Simulation summary

GGA-PBE run on Li2MnTa3O8 in R3m finished: volume of the unit cell (hexagonal axes, Z = 3) = 492.2 Å³, volume per atom = 11.72 Å³
HISS run on C1 N2 Nb3 in Amm2 finished: cell volume V (12 atoms) = 137.0 Å³
HSE12 run on Zr2AuGa in I4/mmm finished: volume of the conventional unit cell = 153.2 Å³, number of atoms in the cell = 8
rev-vdW-DF2 run on 1T-MoTe₂ finished: unit cell volume = 77.09 Å³, number of formula units Z = 1, volume per atom = 25.70 Å³